{"compound": "manganese iron oxide MnFeO4", "space_group": "No. 65", "method": "r2SCAN+U", "conventional cell volume (Z = 2) [Å³]": 116.5}
{"compound": "cesium thorium fluoride Cs2ThF6", "space_group": "No. 44", "method": "HSE06", "conventional cell volume (Z = 2) [Å³]": 440.5}